Formula & Symmetry & System & Method & Lowest optical phonon at the zone centre (negative if imaginary) [cm⁻¹] \\
\hline
KAuGe2 & No. 123 & - & SevenNet-0 (machine-learned potential) & -56.75 \\
YAgSSe & No. 35 & - & GGA-PBEsol & 42.25 \\
Pd2Au2Al & No. 139 & - & PET-OMat-S (machine-learned potential) & 63.75 \\
Sc3HfZr2Ni6 & C2/m & +2% biaxial strain in the (001) plane, other dimensions held & PET-MAD-S 1.6 (machine-learned potential) & -36.78 \\
Au4GeBi2S & No. 139 & - & SevenNet-l3i5 (machine-learned potential) & -180.3 \\
thortveitite-type Co2P2O7 & - & - & HSE & 91.46 \\
MgHf2Pd3 & No. 123 & - & GGA-PBEsol & 60.54 \\
LaLuCo2Si2 & No. 74 & uniaxial strain ε = +1.2% along [100] & GGA-PBEsol & 91.01 \\